Simulation summary

compound & symmetry & system & method & remark & result & expt. \\
\hline
monoclinic TiO & - & - & r2SCAN+U & - & mean phonon frequency 349 cm-1; Debye temperature of the mean phonon frequency 669 K; widest phonon gap 30 cm-1; zero point energy 64.9 meV/atom; isochoric specific heat at 298 K 0.611 J/(g K) & TiO (phase not stated): Debye temperature = 410 K \\
Sr4O4Se3 & Pm, No. 6 & V_{Sr} center, crystallographic site 2c, frac. coords. [0.75, 0.28, 0.5] & r2SCAN with HSE06 band edges & further charges may be stable & zero phonon line (electron capture at charge 0) 1.81 eV; relaxation energy (electron capture at charge 0) 1.61 eV; mean phonon energy (electron capture at charge 0) 39 meV; lower bound on the Huang Rhys factor (electron capture at charge 0) 41.7; classical barrier to nonradiative capture (electron capture at charge 0) 0.01 eV & - \\
Bi2Sn2Sr & P21/m, No. 11 & - & HSE06 & - & calculated band gap 0.00 eV & - \\
MoWS3Se & P3m1, No. 156 & uniaxially strained by +3.6% along [0001] & PET-MAD-S 1.6+D3(BJ) (machine-learned potential) & - & lowest optical phonon at the zone centre (negative if imaginary) 17.71 cm⁻¹ & - \\
Pb6Se5 & C2/m & - & HSE06+SOC & - & undoped conductivity over relaxation time (300 K) 42 ×10¹⁸ per Ω m s; undoped conductivity over relaxation time (600 K) 50 ×10¹⁸ per Ω m s; undoped conductivity over relaxation time (900 K) 60 ×10¹⁸ per Ω m s & - \\
CsFePuCl6 & C2 & - & r2SCAN+U & - & energy above hull 40 meV/atom; density 3.41 g/cm³ & - \\
ScKGe2Br8 & P-1, No. 2 & - & r2SCAN+rVV10 shifted to the HSE06 gap & - & refractive index at 589 nm (at 51° from c) 2.05; refractive index at 589 nm (at 29° from b) 2.17; refractive index at 589 nm (at 38° from a) 2.24 & - \\
CoMgGe & P4/nmm, No. 129 & +1.5% biaxial strain parallel to (001) & r2SCAN & - & lowest optical phonon at the zone centre (negative if imaginary) 145.5 cm⁻¹ & - \\
Li2Mg3Si2 & R3m & - & r2SCAN & - & energy above hull 11 meV/atom; cohesive energy 2.75 eV/atom; density 1.86 g/cm³ & - \\
Zr6ScN8 & Fm-3m, No. 225 & dilute solid solution of hafnium & r2SCAN & - & heat of solution of Hf -3.56 eV; heat of solution of Hf at saturation -0.48 eV; change of volume by one atom of Hf 2.3 Å³ & - \\
C10H10BrNS & P-1, No. 2 & - & r2SCAN+rVV10 & - & electron effective mass 16.00 m_e & - \\
Co2TaMg & Fm-3m, No. 225 & - & LAK & - & density of states within about 0.2 eV of the Fermi level 0.390 states/eV per atom; mean Fermi velocity 4.209 10⁵ m/s; spin polarisation near the Fermi level 60.68 %; largest spin moment on one atom 1.080 μB & - \\
Au3Rb2CsSb2 & R-3m, No. 166 & - & HSE06 & - & calculated least direct gap 1.64 eV; calculated band gap with spin-orbit coupling 1.44 eV; calculated least direct gap with spin-orbit coupling 1.62 eV & - \\
ScI3 & R-3, No. 148 & Cu_{i} center & r2SCAN+rVV10 with HSE06 band edges & further charges may be stable & unpaired electrons (charge +2) 1; unpaired electrons (charge +1) 0.00; unpaired electrons (charge 0) 1 & - \\
Zn2SiTe4 & I-42m, No. 121 & hole transport & HSE06+SOC & - & highest power factor over relaxation time (300 K) 8.4 ×10¹⁰ W/(m K² s); highest power factor over relaxation time (600 K) 25 ×10¹⁰ W/(m K² s); highest power factor over relaxation time (900 K) 42 ×10¹⁰ W/(m K² s) & - \\
CrN & Pnma, No. 62 & - & PET-OMat-S (machine-learned potential) & - & formation energy -0.59 eV/atom & CrN (Fm-3m): formation enthalpy = -117.2 kJ/mol (298 K) \\